Computed values

RbNaPaS3 (P2_1/m) was studied in r2SCAN+rVV10, where its energy above hull equals 59 meV/atom, its cohesive energy equals 4.70 eV/atom, its density equals 4.50 g/cm³ and its formation energy with spin-orbit coupling equals -1.683 eV/atom. PtSnS (Pca21) was studied in r2SCAN, where its energy above hull equals 0.0 meV/atom, its cohesive energy equals 4.63 eV/atom, its density equals 9.82 g/cm³ and its formation energy with spin-orbit coupling equals -0.644 eV/atom. In the lab, PtSnS (orthorhombic) shows a density of 10.06 g/cm³ (X-ray density). Within r2SCAN, K2Li2ZrO4 (C2/m) is found to have an energy above hull of 1 meV/atom, a cohesive energy of 4.89 eV/atom and a density of 3.53 g/cm³. NaTcF6 (R-3) was studied in r2SCAN, where its energy above hull equals 0.0 meV/atom, its cohesive energy equals 4.13 eV/atom and its density equals 3.29 g/cm³. Within r2SCAN+rVV10, C8H8Cu3I3N6S (P-1) is found to have an energy above hull of 205 meV/atom, a cohesive energy of 4.49 eV/atom, a density of 3.30 g/cm³ and a formation energy with spin-orbit coupling of -0.042 eV/atom. K3Ag2CeCl9 (P-3m1) was studied in r2SCAN+rVV10, where its energy above hull equals 64 meV/atom, its cohesive energy equals 3.52 eV/atom and its density equals 2.99 g/cm³. HgZnS2 (Pmn2_1) was studied in r2SCAN, where its energy above hull equals 39 meV/atom, its cohesive energy equals 2.53 eV/atom, its density equals 6.08 g/cm³ and its formation energy with spin-orbit coupling equals -0.580 eV/atom. C8H24Cl2N4 (P2_1/c) was studied in r2SCAN+rVV10, where its energy above hull equals 87 meV/atom, its cohesive energy equals 3.97 eV/atom and its density equals 1.27 g/cm³.